Calculated properties

Crystal & Case & Functional & Remark & Migration barrier (one hop, over the shortest distance, 2.97 Å) [eV] \\
\hline
rock-salt magnesium monoxide & O vacancy (V_O) diffusion, +2 charge state & RPA+ on r²SCAN's orbitals & not checked against measurements & 2.21 \\